Task: estimate the r²SCAN+U result for a neutral V vacancy in Mg3VO4 (space group Cmmm) (V-rich).
Answer: total magnetic moment change ΔM 1 μB

Q: What does r²SCAN+U give for a neutral Ni-site vacancy (V_Ni) in NiSrP2O7 (space group P2_1/c, monoclinic) (Ni-rich limit)?
A: The total magnetic moment change ΔM is 0.1 μB.

Q: What does r²SCAN+rVV10 give for a neutral Cd vacancy in MgCd2Se2S (space group Cmc21) (Cd-rich)?
A: The total magnetic moment change ΔM is 0.0 μB.

Q: What does r²SCAN+U give for a neutral F-site vacancy (V_F) in rhombohedral ZrCoF6 (F-rich limit)?
A: The total magnetic moment change ΔM is 1 μB.

Q: What does r²SCAN+U give for a neutral Nb vacancy in NbWO5 (space group C2/c) (Nb-rich) (remark: Another defect let the crystal relax to a form that is 6 meV per atom lower, so the crystal is unstable at 0 K)?
A: The total magnetic moment change ΔM is 3 μB.

Task: estimate the r²SCAN+U result for a neutral O-site vacancy (V_O) in 15R-MnBaO3 (space group R-3m, rhombohedral) (18h site at (0.15, 0.85, 0.6), O-rich conditions).
Answer: total magnetic moment change ΔM 0.0 μB

Task: estimate the DFT-r2SCAN result for a neutral Ca-site vacancy (V_Ca) in ZrCaO3 (space group R3c, rhombohedral) (Ca-rich limit).
Answer: total magnetic moment change ΔM 0.0 μB

Task: estimate the r²SCAN+U result for a neutral F-site vacancy (V_F) in MnBaF4 (space group Cmc2_1, orthorhombic) (Wyckoff position 4a at (0, 0.46, 0.39), F-rich limit).
Answer: total magnetic moment change ΔM 1 μB

Task: estimate the DFT-r2SCAN result for a neutral Sn-site vacancy (V_Sn) in ordered Sn0.75Ge0.25O2 (space group Immm, orthorhombic) (Wyckoff position 2a at (0, 0, 0), Sn-rich limit).
Answer: total magnetic moment change ΔM 0.0 μB

Q: What does r²SCAN+U give for a neutral Ba-site vacancy (V_Ba) in Ti13Ba2O22 (space group P2_1, monoclinic) (Wyckoff position 2a at (0.08, 0, 0.08), Ba-rich limit)?
A: The total magnetic moment change ΔM is 0.0 μB.

Q: What does r²SCAN+rVV10 give for a neutral Cd vacancy in HgCdS2 (space group Pna21) (Cd-rich)?
A: The total magnetic moment change ΔM is 0.0 μB.

Task: estimate the r²SCAN+rVV10 result for a neutral Mg vacancy in brucite Mg(OH)2 (space group P-3m1) (Mg-rich).
Answer: total magnetic moment change ΔM 0.0 μB

Q: What does DFT-r2SCAN give for a neutral Sn-site vacancy (V_Sn) in ordered Sn0.5Ge0.5O2 (space group I4_1md, tetragonal) (Sn-rich limit)?
A: The total magnetic moment change ΔM is 0.0 μB.